Computed values

Calculations on orthorhombic As<sub>2</sub>CrV in Pmc2<sub>1</sub> with r2SCAN yield a compression modulus of 95 GPa.

With r2SCAN+U, we obtain for orthorhombic Ba<sub>2</sub>MnO<sub>24</sub>Sr<sub>6</sub>Ti<sub>7</sub> in Cmm2 a compression modulus of 163 GPa.

Calculations on rhombohedral Bi in R-3m with PBEsol, Reuss's bound, as under hydrostatic pressure yield a compression modulus of 38 GPa. In the lab, it shows a bulk modulus of 32 GPa (298 K).

Calculations on Sr2ZnO3 in Immm with PBEsol yield a compression modulus of 101 GPa.

Calculations on Y5Rh4In in P4/mmm with r2SCAN yield a compression modulus of 97 GPa.

With r2SCAN, we obtain for tetragonal Ga<sub>4</sub>MnRh<sub>3</sub> in P4/mmm a compression modulus of 162 GPa.

With r2SCAN, we obtain for La3SbO7 in Cmcm a compression modulus of 129 GPa.

With rVV10, we obtain for NaAlP2Se3S3 in P1 a compression modulus of 28 GPa.

With r2SCAN+U+rVV10, we obtain for monoclinic Cl<sub>3</sub>MoO in P2<sub>1</sub>/c a compression modulus of 15 GPa.

With r2SCAN, we obtain for Sr2Zn3 in Immm a compression modulus of 32 GPa.

Calculations on monoclinic LaO<sub>12</sub>Ti<sub>4</sub>Y<sub>3</sub> in Pm with r2SCAN+U yield a compression modulus of 185 GPa.

With r2SCAN, we obtain for hexagonal As<sub>2</sub>BiMn<sub>4</sub> in P6<sub>3</sub>/mmc a compression modulus of 57 GPa.